First-principles data

Compound; Space group; Functional; Unscreened plasma energy of the conduction electrons [eV]; Lowest unscreened intraband plasma energy over electric-field directions [eV]; ħω of the lowest plasmon [eV]; Solar energy absorption of an opaque layer [%]; Visible light transmission (VLT) through a 10 nm film [%]; Width of the hyperbolic region [eV]
Mn5Ru3; Cmmm; r2SCAN meta-GGA; 3.62; 3.31; 10.55; 37; 12; 0.00